AlVO4 (Cmcm), at the lattice parameters of ScVO4 by HSE06+BSE => binding energy Eb of the lowest-energy direct exciton 1.558 eV, lowest bright exciton energy 3.183 eV, BSE refractive index at 589 nm 2.066
TmAgSe2 (P212121), substitutional Pm impurity at the Tm site (Pm_Tm), under the most favorable growth conditions for the defect by r2SCAN with HSE06 band edges => E_form at the VBM (q = 0) 0.08 eV
pyroxene NaMnGe2O6 by r2SCAN+U => compression modulus 93 GPa
Ba2Gd2O5 (P4mm) by hybrid DFT (HSE06) => calculated VBM–CBM gap 3.9 eV
platinum(111)/yttrium phosphate (110) junction by r2SCAN+rVV10 (remark: this method failed a lab check: work of separation) => work of separation 0.791 J m-2
K3AuSn4 (Pmmn) by DFT (r2SCAN) => modulus of elasticity in shear 8.4 GPa, E-modulus 21.6 GPa, transverse contraction ratio 0.29, density ρ 4.51 g/cc, inverse volume compressibility 15.7 GPa, universal anisotropy index A^U 2.1
SrMnIrO6 (P312) by r2SCAN+U => me* (DOS) 5.3 m_e, effective DOS Nc (T = 300 K) 3.1e+20 per cm³, ΔE to next CB (same spin) 0.38 eV, hole effective mass mp* 3.4 m_e, density-of-states mass md* for holes 4.9 m_e, valence-band effective DOS at 300 K 2.7e+20 per cm³
In3Al2P3As2 (R3m), pressure: 3 GPa by DFT (r2SCAN) => lowest optical-branch frequency at the BZ center (negative for an imaginary mode) 36.54 cm^-1
half-Heusler ZrCoAs by DFT (r2SCAN) => bulk modulus divided by modulus of rigidity 1.82, speed of longitudinal sound waves 6.08 km s⁻¹, sound velocity vT (shear mode) 3.43 km s⁻¹, Debye velocity 3.81 km s⁻¹, Debye temperature θD 448 K, minimum phonon thermal conductivity 1.1 W/m·K
W3Al2Si4 (C2) by DFT (r2SCAN) => formation energy per atom -0.3 eV per atom
amorphous HfAl2O5, interstitial O by hybrid DFT (HSE06) (remark: this method missed its lab check; a learned potential made the glass; only 2 of 6 sites gave a value) => σ[ε_vert(-2→-1) − E_VBM] over sites 0.47 eV
CsO3 (P21/c) by DFT (r2SCAN) => maximum phonon frequency 1083 cm^-1, average phonon wavenumber 285 cm^-1, Debye temp. (from avg. phonon frequency) 547 K, widest phononic band gap 436 cm^-1, zero-point energy 53.0 meV/atom, specific heat cv at 298 K 0.447 kJ/(kg K)
BaSr2IrO5 (Immm) by DFT (r2SCAN) => VB1–VB2 splitting in the spin channel of the VBM 0.02 eV
OsTlCl6 (R-3m) by HSE12 => magnetic moment 0.0 Bohr magnetons per atom
CaTb2S4 (I-42d) by DFT (r2SCAN) => modulus of elasticity in shear 40 GPa, E-modulus 102 GPa
Sr2In3 (Fdd2) by DFT (r2SCAN) => formation energy per atom -0.6 eV per atom
K3NiF6 (I4/m) by r2SCAN+U => dNN(Ni–F) 1.81 angstrom, dNN(K–F) 2.52 angstrom
TmBe13 (Fm-3c) by DFT (r2SCAN) => N(EF) 0.17 per eV per atom
In2AlAsSb2 (I-4m2), (100) face, slab thickness = 4.4 Å by hybrid DFT (HSE06) => surface ionization energy 5.2 eV
PbFCl-type NdSF, 600 K by DFT (r2SCAN) => phonon thermal conductivity 2.7 W/m·K, isotope-pure lattice thermal conductivity (LTC) 2.7 W/m·K, lattice thermal conductivity including grain-boundary scattering (100 nm grains) 2.2 W/m·K, phonon thermal diffusivity Dph 1.2 mm²/s, isochoric heat capacity per unit volume 2.25 MJ/(m³ K), Cv-weighted anharmonic phonon linewidth as % of frequency 4.5
NaHoS2 (R-3m) by DFT (r2SCAN) => modulus of elasticity in shear 34.6 GPa, E-modulus 84.6 GPa, transverse contraction ratio 0.22, density ρ 4.69 g/cc, inverse volume compressibility 49.4 GPa, universal anisotropy index A^U 0.41
BaRhAs2 (Fmm2) by DFT (r2SCAN) => wavelength of the reflectance dip 430 nm, reflectance at the dip minimum 36 %
AlAsS3 (C2/m) by r2SCAN+rVV10 => unsigned quadrupole coupling constant (QCC) of As 145 MHz, highest pure quadrupole resonance frequency of arsenic 73.0 MHz
amorphous Si–Mg–La–O–N (21.5 at.% Si, 15.9 at.% Mg, 3.3 at.% La, 50.5 at.% O and 8.9 at.% N) by r2SCAN+rVV10 (remark: a learned potential made the glass) => electronic dielectric constant εel 2.91, static dielectric constant 9.47